compound & space group & theory & result \\
\hline
K₄LaNp₃O₁₂ & Im3̄m & r²SCAN & formation energy relative to the convex hull 24 meV/atom; energy of cohesion 5.69 eV/atom; ρ_calc 6.14 g cm⁻³; DFT+SOC formation energy -2.997 eV/atom \\
Mg₂RuO₄ & P4₁22 & r²SCAN & Pugh's ratio B/G 2.43; longitudinal speed of sound 7.35 km/s; shear sound velocity 3.79 km/s; average elastic wave velocity vm 4.24 km/s; Debye temperature (ΘD) 571 K; κ_min 1.7 W/mK \\
NiPS3 & C2/m & r²SCAN+rVV10 and PBEsol+U & ε(0) 9.6 \\
Pm-3m ZrRh3(110) on I-4 ZnIn2Se4(100) & - & r²SCAN+rVV10 & shortest nearest-neighbor distance across the interface 2.36 Å; potential step due to the interface dipole -1.32 eV \\